Q: What does r2SCAN+rVV10 with HSE06 band edges give for antiperovskite SnSr3O (Pm-3m)?
A: The p type limit above valence band is -1.27 eV and the n type limit below conduction band is -0.61 eV.